First-principles data

[r2SCAN meta-GGA] AlCuRh₂ [No. 225]: unit cell volume = 207.3 Å³, number of atoms in the cell = 16
[r2SCAN meta-GGA] K₅CsSb₂ [No. 156]: unit cell volume = 362.2 Å³, number of formula units Z = 1
[DFT-LDA] Cd₂Mg₂CsP₃ [No. 166]: cell volume (hexagonal axes) = 575.5 Å³, number of atoms in the cell = 24, volume per atom = 23.98 Å³
[r²SCAN+rVV10] VZrTe [No. 129]: cell volume = 136.3 Å³, number of atoms in the cell = 6
[r2SCAN meta-GGA] Ti10Si3As3 [P-62m]: volume of the conventional unit cell = 248.5 Å³, number of atoms in the cell = 16
[r²SCAN+rVV10] Ca₄S₃ [No. 166]: volume of the conventional unit cell (hexagonal axes, Z = 3) = 539.7 Å³
[DFT (PBEsol)] KCs₃I₄ [No. 221]: cell volume = 427.0 Å³, number of formula units Z = 1, volume per atom = 53.38 Å³
[r²SCAN+U] Al₃FeO₆ [No. 146]: volume of the unit cell (hexagonal axes) = 534.6 Å³, number of atoms in the cell = 60